{"compound": "Mg2CdZn2Te5", "space_group": "I-4m2", "method": "r²SCAN+rVV10", "net magnetic moment [μB per atom]": 0.0}
{"compound": "SrReF6", "space_group": "R-3", "method": "r²SCAN+rVV10", "net magnetic moment [μB per atom]": 0.4}